| formula | space group | method | result |
|---|---|---|---|
| lanthanum platinum silicide La2Pt8Si | Amm2 | DFT (r2SCAN) | n(La 5d) per atom summed over filled states 2.0; occupied La 5d band center relative to the Fermi level -3.38 eV; n(La 4f) per atom summed over filled states 0.2; occupied La 4f band center relative to the Fermi level -2.34 eV; n(Pt 5d) per atom summed over filled states 9.0; occupied Pt 5d band center relative to the Fermi level -3.42 eV |
| Cu3SiS4 | Pmn21 | DFT (r2SCAN) | n(Cu 3d) per atom summed over filled states 9.7; occupied Cu 3d band center relative to the Fermi level -2.03 eV; n(Si 3p) per atom summed over filled states 2.2; n(S 3p) per atom summed over filled states 4.8; occupied S 3p band center relative to the Fermi level -4.00 eV |
| Zr-Ta-Al compound Zr4TaAl3 | I4/mcm | DFT (r2SCAN) | n(Zr 4d) per atom summed over filled states 3.1; occupied Zr 4d band center relative to the Fermi level -1.43 eV; n(Ta 5d) per atom summed over filled states 4.0; occupied Ta 5d band center relative to the Fermi level -1.70 eV; n(Al 3p) per atom summed over filled states 2.4; occupied Al 3p band center relative to the Fermi level -2.04 eV |
| Fe3Sb2O4Br4 | Cmce | r2SCAN+U+rVV10 | n(Fe 3d) per atom summed over filled states 6.2; centre of gravity of the occupied Fe 3d states with respect to the top of the valence band -3.23 eV; n(Sb 5s) per atom summed over filled states 1.6; centre of gravity of the occupied Sb 5s states with respect to the top of the valence band -6.76 eV; n(Sb 5p) per atom summed over filled states 1.5; centre of gravity of the occupied Sb 5p states with respect to the top of the valence band -4.08 eV |
| LaCrZr2N4 | Cmcm | DFT (r2SCAN) | n(La 5d) per atom summed over filled states 1.6; occupied La 5d band center relative to the Fermi level -3.92 eV; n(La 4f) per atom summed over filled states 0.3; occupied La 4f band center relative to the Fermi level -2.58 eV; n(Cr 3d) per atom summed over filled states 4.5; occupied Cr 3d band center relative to the Fermi level -3.31 eV |
| C18H14ClN3 | P-1 | r2SCAN+rVV10 | n(C 2p) per atom summed over filled states 2.7; centre of gravity of the occupied C 2p states with respect to the top of the valence band -5.70 eV; n(H 1s) per atom summed over filled states 0.6; centre of gravity of the occupied H 1s states with respect to the top of the valence band -6.86 eV; n(N 2p) per atom summed over filled states 3.3; centre of gravity of the occupied N 2p states with respect to the top of the valence band -5.89 eV |
| lanthanum platinum silicide La2PtSi3 | P6/mmm | DFT (r2SCAN) | n(La 5d) per atom summed over filled states 2.1; occupied La 5d band center relative to the Fermi level -2.52 eV; n(La 4f) per atom summed over filled states 0.2; occupied La 4f band center relative to the Fermi level -2.00 eV; n(Pt 5d) per atom summed over filled states 8.9; occupied Pt 5d band center relative to the Fermi level -3.91 eV |
| BaWO3(SeO3) | P21/c | DFT (r2SCAN) | n(Ba 5p) per atom summed over filled states 5.9; centre of gravity of the occupied Ba 5p states with respect to the top of the valence band -10.26 eV; n(W 5d) per atom summed over filled states 3.2; centre of gravity of the occupied W 5d states with respect to the top of the valence band -3.70 eV; n(Se 4p) per atom summed over filled states 2.1; centre of gravity of the occupied Se 4p states with respect to the top of the valence band -4.74 eV |
| CaAg5F8 | I-4 | DFT (r2SCAN) | n(Ag 4d) per atom summed over filled states 9.8; centre of gravity of the occupied Ag 4d states with respect to the top of the valence band -1.30 eV; n(F 2p) per atom summed over filled states 5.7; centre of gravity of the occupied F 2p states with respect to the top of the valence band -3.46 eV |
| Pd-In compound Pd3In | Pm-3m | DFT (r2SCAN) | n(Pd 4d) per atom summed over filled states 9.3; occupied Pd 4d band center relative to the Fermi level -2.47 eV; n(In 5s) per atom summed over filled states 1.1; occupied In 5s band center relative to the Fermi level -5.99 eV; n(In 5p) per atom summed over filled states 1.9; occupied In 5p band center relative to the Fermi level -3.61 eV |
| Ca-Pd-Au compound Ca2Pd2Au | Immm | DFT (r2SCAN) | n(Pd 4d) per atom summed over filled states 9.6; occupied Pd 4d band center relative to the Fermi level -2.81 eV; n(Au 5d) per atom summed over filled states 9.8; occupied Au 5d band center relative to the Fermi level -4.61 eV |
| La-Cu-Zn compound LaCuZn | C2/m | DFT (r2SCAN) | n(La 5d) per atom summed over filled states 2.7; occupied La 5d band center relative to the Fermi level -2.07 eV; n(La 4f) per atom summed over filled states 0.2; occupied La 4f band center relative to the Fermi level -1.45 eV; n(Cu 3d) per atom summed over filled states 9.7; occupied Cu 3d band center relative to the Fermi level -3.18 eV |
| Ag(NH3)I | P21/m | r2SCAN+rVV10 | n(Ag 4d) per atom summed over filled states 9.9; centre of gravity of the occupied Ag 4d states with respect to the top of the valence band -2.77 eV; n(N 2p) per atom summed over filled states 4.3; centre of gravity of the occupied N 2p states with respect to the top of the valence band -6.24 eV; n(H 1s) per atom summed over filled states 0.5; centre of gravity of the occupied H 1s states with respect to the top of the valence band -7.57 eV |
| Hf-Ti-Ru compound HfTiRu | Imma | DFT (r2SCAN) | n(Hf 5d) per atom summed over filled states 3.0; occupied Hf 5d band center relative to the Fermi level -1.79 eV; n(Ti 3d) per atom summed over filled states 2.9; occupied Ti 3d band center relative to the Fermi level -1.71 eV; n(Ru 4d) per atom summed over filled states 7.3; occupied Ru 4d band center relative to the Fermi level -2.64 eV |
| lanthanum molybdenum boride LaMoB3 | P21/m | DFT (r2SCAN) | n(La 5d) per atom summed over filled states 2.3; occupied La 5d band center relative to the Fermi level -3.11 eV; n(La 4f) per atom summed over filled states 0.2; occupied La 4f band center relative to the Fermi level -1.83 eV; n(Mo 4d) per atom summed over filled states 5.1; occupied Mo 4d band center relative to the Fermi level -3.13 eV |
| rubidium lithium antimonide Rb2LiSb | Cmcm | r2SCAN+rVV10 | n(Rb 4p) per atom summed over filled states 6.0; centre of gravity of the occupied Rb 4p states with respect to the top of the valence band -11.87 eV; n(Sb 5s) per atom summed over filled states 1.7; centre of gravity of the occupied Sb 5s states with respect to the top of the valence band -7.32 eV; n(Sb 5p) per atom summed over filled states 4.8; centre of gravity of the occupied Sb 5p states with respect to the top of the valence band -0.41 eV |
| cesium scandium fluoride CsSc2F7 | Cmmm | DFT (r2SCAN) | n(Cs 5p) per atom summed over filled states 5.9; centre of gravity of the occupied Cs 5p states with respect to the top of the valence band -3.66 eV; n(Sc 3d) per atom summed over filled states 1.0; centre of gravity of the occupied Sc 3d states with respect to the top of the valence band -2.45 eV; n(F 2p) per atom summed over filled states 5.6; centre of gravity of the occupied F 2p states with respect to the top of the valence band -1.70 eV |
| barium lanthanum niobium oxide Ba2LaNbO6 | R-3 | DFT (r2SCAN) | n(Nb 4d) per atom summed over filled states 2.5; centre of gravity of the occupied Nb 4d states with respect to the top of the valence band -2.97 eV; n(O 2p) per atom summed over filled states 5.0; centre of gravity of the occupied O 2p states with respect to the top of the valence band -1.44 eV |
| NiCu3 | Imm2 | DFT (r2SCAN) | n(Ni 3d) per atom summed over filled states 9.0; occupied Ni 3d band center relative to the Fermi level -1.43 eV; n(Cu 3d) per atom summed over filled states 9.8; occupied Cu 3d band center relative to the Fermi level -3.01 eV |
| ordered Cs1.5K0.5TlH3 | P-3m1 | r2SCAN+rVV10 | n(Tl 6p) per atom summed over filled states 1.9; centre of gravity of the occupied Tl 6p states with respect to the top of the valence band -1.62 eV; n(H 1s) per atom summed over filled states 1.3; centre of gravity of the occupied H 1s states with respect to the top of the valence band -2.57 eV |
| molybdenum chromium silicide MoCr2Si6 | C222 | DFT (r2SCAN) | n(Mo 4d) per atom summed over filled states 5.8; centre of gravity of the occupied Mo 4d states with respect to the top of the valence band -3.56 eV; n(Cr 3d) per atom summed over filled states 5.6; centre of gravity of the occupied Cr 3d states with respect to the top of the valence band -2.36 eV; n(Si 3p) per atom summed over filled states 2.7; centre of gravity of the occupied Si 3p states with respect to the top of the valence band -5.47 eV |
| GaBF4 | I-42m | DFT (r2SCAN) | n(Ga 4s) per atom summed over filled states 1.9; centre of gravity of the occupied Ga 4s states with respect to the top of the valence band -1.10 eV; n(Ga 4p) per atom summed over filled states 0.3; centre of gravity of the occupied Ga 4p states with respect to the top of the valence band -4.27 eV; n(B 2p) per atom summed over filled states 0.8; centre of gravity of the occupied B 2p states with respect to the top of the valence band -6.31 eV |
| Mn-Fe-Rh compound Mn2FeRh | I-4m2 | DFT (r2SCAN) | n(Mn 3d) per atom summed over filled states 5.6; occupied Mn 3d band center relative to the Fermi level -3.16 eV; n(Fe 3d) per atom summed over filled states 6.6; occupied Fe 3d band center relative to the Fermi level -3.12 eV; n(Rh 4d) per atom summed over filled states 8.5; occupied Rh 4d band center relative to the Fermi level -2.87 eV |
| iron chromium oxide Fe2Cr3O12 | P21/c | r2SCAN+U | n(Fe 3d) per atom summed over filled states 5.5; centre of gravity of the occupied Fe 3d states with respect to the top of the valence band -5.59 eV; n(Cr 3d) per atom summed over filled states 3.9; centre of gravity of the occupied Cr 3d states with respect to the top of the valence band -3.70 eV; n(O 2p) per atom summed over filled states 4.7; centre of gravity of the occupied O 2p states with respect to the top of the valence band -2.28 eV |